Computed values

compound	space group	system	method	remark	result	experimental value
ScMg5In2	Amm2	-	r²SCAN	-	nearest neighbours (Sc–In) 3.04 Å; nearest neighbours (Mg–Mg) 3.06 Å; nearest neighbours (Mg–In) 3.09 Å	-
InHF	C2/m	-	r²SCAN+rVV10	-	plasma frequency 2.15 eV; rms Fermi velocity 6.56 ×10⁵ m/s; resistivity times mean free path 78.6 ×10⁻¹⁶ Ω m²; lowest plasma frequency 1.08 eV; highest plasma frequency 3.26 eV; resistivity times mean free path along best axis 41.1 ×10⁻¹⁶ Ω m²	-
LaBiO2Se	P21/m	at 600 K	r²SCAN	-	lattice thermal conductivity within one 100 nm grain (a) 0.76 W/(m K); lattice thermal conductivity within one 100 nm grain (b) 1.9 W/(m K); lattice thermal conductivity within one 100 nm grain (c) 1.4 W/(m K)	-
CuMoAsS	R3m	-	r²SCAN+rVV10	-	calculated least direct gap 1.00 eV	-
HfTiZnN	Cmcm	-	r²SCAN	-	volume 13.7 Å³ per atom	-
Zn2RhBa2	C2/m	-	r²SCAN	-	resistivity times mean free path along worst axis 32.2 ×10⁻¹⁶ Ω m²	-
RhCaNaH6	F-43m	-	HSE	-	calculated least direct gap 4.75 eV; calculated band gap with spin-orbit coupling 4.14 eV	-
InAuNb4	Cmmm	-	r²SCAN	-	mean Bader charge (Nb) 0.33 e; mean Bader charge (Au) -1.31 e; mean Bader charge (In) 0.00 e	-
Cs2SeI2Br4	I4/mmm	-	r²SCAN+rVV10	-	electron effective mass 0.09 electron masses	-
BiFrS2	R-3m	-	r²SCAN+rVV10	-	mean Bader charge (Fr) 0.79 e; mean Bader charge (Bi) 1.38 e; mean Bader charge (S) -1.09 e	-
Mn2FeZn	P4/mmm	-	optB88-vdW	-	calculated band gap 0.00 eV	-
MoP2O7	P2_1	-	r²SCAN+U	-	magnetisation 0.17 T	-
amorphous Ta50Ti30Bi20 oxide	-	-	r²SCAN+rVV10	a learned potential made the glass	mean Born charge (Bi) 4.63 e; mean Born charge (O) -2.63 e; mean Born charge (Ta) 6.41 e; mean Born charge (Ti) 5.16 e	-
RhMnHf2	P4/mmm	-	MN15-L	-	density of states within about 0.2 eV of the Fermi level 0.255 states/eV per atom; mean Fermi velocity 4.318 10⁵ m/s	-
Mo5Ti2	R-3m	-	r²SCAN	-	permittivity at 633 nm (ε1) -4.9; permittivity at 633 nm (ε2) 31	-
ZnBi2O4	C2/m	n-type conduction	r²SCAN + SOC	-	Seebeck coefficient at 300 K (doping 1e+18 per cm³) -461 μV/K; Seebeck coefficient at 300 K (doping 1e+19 per cm³) -267 μV/K; Seebeck coefficient at 300 K (doping 1e+20 per cm³) -106 μV/K; Seebeck coefficient at 300 K (doping 1e+21 per cm³) -26 μV/K	-
Al9CuRh2	P-3m1	-	r²SCAN	-	density 4.921 g/cm³; mean distance to the nearest neighbour 2.713 Å; lattice constant a 5.441 Å; lattice constant c 6.740 Å; mean distance from the Rh site to its 12 nearest neighbours 2.734 Å	-
ScY5N6	C2/m	C atom occupying a N lattice site, 8j, frac. coords. 0.24 0.34 0.75	r²SCAN with HSE06 band edges	-	unpaired electrons (charge +3) 0.00; unpaired electrons (charge +1) 2; unpaired electrons (charge 0) 1; unpaired electrons (charge -1) 0.00	-
Sr2Zn7Ga	P-4m2	-	r²SCAN	-	mean Bader charge (Sr) 1.37 e; mean Bader charge (Zn) -0.34 e; mean Bader charge (Ga) -0.33 e	-
tetragonal barium peroxide	I4/mmm	-	r²SCAN+D3(BJ)-ATM	-	lowest optical phonon at the zone centre (negative if imaginary) 173.0 cm⁻¹; mean electronic relative permittivity 3.367; long-wavelength refractive index (mean over directions) 1.835; birefringence (extraordinary less ordinary index) 0.075	refractive index = 1.775 (at 589 nm, middle principal value)
crystalline Mo3WN4 on amorphous HfO2 with 7 O/nm² between them	-	-	r²SCAN	a learned potential made the glass	work function of the parted electrode 6.296 eV	-
SnIn2Pt9	P4/mmm	-	r²SCAN	-	elastic constant (C11) 298 GPa; elastic constant (C12) 182 GPa; elastic constant (C13) 182 GPa; elastic constant (C33) 298 GPa; elastic constant (C44) 81.4 GPa; elastic constant (C66) 81.8 GPa	-
HfZrO4 (HZO)	Pc	Y-Sr pair (Y_Hf–Sr_Hf), modeled as an ordered alloy	HSE	-	net spin moment (charge 0) 1 μB; net spin moment (charge -1) 0 μB; net spin moment (charge -3) 0 μB	-
CuTeSe4	P2/c	-	r²SCAN+rVV10	-	plasma frequency 1.86 eV; rms Fermi velocity 2.68 ×10⁵ m/s; resistivity times mean free path 41.7 ×10⁻¹⁶ Ω m²; lowest plasma frequency 1.65 eV; highest plasma frequency 2.20 eV; resistivity times mean free path along best axis 30.8 ×10⁻¹⁶ Ω m²	-